Simulation summary

WMo3B4 (space group Imm2, orthorhombic) was studied in r²SCAN, where its mean interband ε2 from 800 to 2500 nm equals 53.
Within r²SCAN, BaSn (space group Cmcm, orthorhombic) is found to have a mean interband ε2 from 800 to 2500 nm of 8.6.
Sc2RuZn3 (space group R-3m, rhombohedral) was studied in r²SCAN, where its mean interband ε2 from 800 to 2500 nm equals 30.
Within r²SCAN, CaYRu2Si4 (space group Pm, monoclinic) is found to have a mean interband ε2 from 800 to 2500 nm of 22.
Within r²SCAN, V2CrCo (space group P4/mmm, tetragonal) is found to have a mean interband ε2 from 800 to 2500 nm of 36.
Within r²SCAN, Ti3Rh5Pd (space group P63/mcm, hexagonal) is found to have a mean interband ε2 from 800 to 2500 nm of 28.
Within r²SCAN, Mg3Zr2Ga3 (space group Pmmm, orthorhombic) is found to have a mean interband ε2 from 800 to 2500 nm of 21.
TiWP2 (space group Imm2, orthorhombic) was studied in r²SCAN, where its mean interband ε2 from 800 to 2500 nm equals 27.